First-principles data

Formula  Space group  Functional  Result
GeTaY  P4/nmm, tetragonal  DFT-PBEsol  unit cell volume 123.0 Å³; number of formula units Z 2
ZnAl2S4  R-3m  r²SCANh  unit cell volume (hexagonal axes) 431.3 Å³; number of formula units Z 3; volume per atom 20.54 Å³
MgCu2Se2  P-3m1  DFT (LDA)  unit cell volume 84.42 Å³; number of formula units Z 1
Pb2CdO2Cl2  C2/m  DFT (LDA)  cell volume V 283.9 Å³; number of atoms in the cell 14
N3NbTaZr  Amm2, orthorhombic  PET-OMat-S (machine-learned potential)  cell volume (Z = 4) 269.1 Å³
Be3Te4Zn  P-43m, cubic  PET-OMAD-S (machine-learned potential)  cell volume (Z = 1) 188.5 Å³; volume per atom 23.56 Å³
Ca2O6RuTi  P4/mmm, tetragonal  DFT-PBE  conventional cell volume (10 atoms) 117.7 Å³; volume per atom 11.77 Å³
MnCr2O8  P-1  r²SCAN+U  volume of the conventional unit cell (Z = 1) 149.2 Å³; volume per atom 13.56 Å³
Mg2Ti5C3  R-3m  DFT (r2SCAN)  volume of the conventional unit cell (hexagonal axes, Z = 3) 432.6 Å³
At4La4SSe3  Cm, monoclinic  SCAN+rVV10  unit cell volume (24 atoms) 915.5 Å³
InSbTe  Pnma, orthorhombic  r²SCAN+rVV10  unit cell volume 401.0 Å³; number of formula units Z 4
ZrTa3Al2  Fmm2  DFT-PBEsol  unit-cell volume 422.0 Å³; number of atoms in the cell 24
B1 thorium monocarbide  -  r²SCAN+rVV10  cell volume 153.0 Å³; number of atoms in the cell 8
W3PN2  R32  PET-OMAD-S (machine-learned potential)  conventional cell volume (hexagonal axes) 210.5 Å³; number of atoms in the cell 18
AlAs4Ga2In  P-42m, tetragonal  DFT (r2SCAN)  unit cell volume 193.0 Å³; number of formula units Z 1
MgYCo4  F-43m  DFT (r2SCAN)  unit cell volume 345.8 Å³; number of formula units Z 4
CsMnIO6  P21/m  r²SCAN+U  unit cell volume (36 atoms) 506.5 Å³; volume per atom 14.07 Å³
Ba2AgB2Se6  C2/m  MACE-MPA-0 (machine-learned potential)  unit-cell volume (Z = 2) 610.2 Å³
Sr8Mn15AgSb16  Cm  r²SCAN+rVV10  unit-cell volume 2219 Å³; number of atoms in the cell 80
F6MoSr  P312, trigonal  PET-OMat-S (machine-learned potential)  cell volume (Z = 1) 143.0 Å³; volume per atom 17.87 Å³
Au6Ba2CuSi  R-3m, rhombohedral  DFT (r2SCAN)  conventional cell volume (hexagonal axes) 702.0 Å³; number of atoms in the cell 30
In4AlSb5  Imm2  PET-MAD-S 1.6+D3(BJ) (machine-learned potential)  conventional cell volume (20 atoms) 664.9 Å³
AuBaSrZn  Amm2, orthorhombic  DFT (r2SCAN)  volume of the conventional unit cell 260.6 Å³; number of atoms in the cell 8
MoPdGa  P-6m2  hybrid DFT (HSE06)  cell volume V (Z = 1) 44.60 Å³